First-principles data

| Formula | Space group | Functional | Remark | Result |
|---|---|---|---|---|
| Mn₃CAs | I4/mcm, No. 140 | r²SCAN | - | unit-cell volume (Z = 4) 245.4 Å³; volume per atom 12.27 Å³ |
| SrScZn₁₇ | R3m, No. 160 | r²SCAN | - | unit-cell volume (hexagonal axes) 892.1 Å³; number of atoms in the cell 57; volume per atom 15.65 Å³ |
| La2SiO5 | C2/c | r²SCAN | - | unit-cell volume (Z = 12) 1561 Å³ |
| CsK₂At₃ | P-3m1, No. 164 | HSE | - | unit-cell volume (Z = 1) 322.2 Å³ |
| PbSnTe₂ | P4/nmm, No. 129 | r²SCAN+rVV10 | - | unit-cell volume 264.0 Å³; number of atoms in the cell 8 |
| VMn₂Co | Fm-3m, No. 225 | r²SCAN | doubtful | unit-cell volume 200.2 Å³; number of formula units Z 4 |
| ZrPd₅ | F-43m, No. 216 | GGA-PBEsol | - | unit-cell volume (Z = 4) 380.9 Å³ |
| Li₂CaPH | Cmcm, No. 63 | SevenNet-0 (machine-learned potential) | - | unit-cell volume 310.4 Å³; number of atoms in the cell 20 |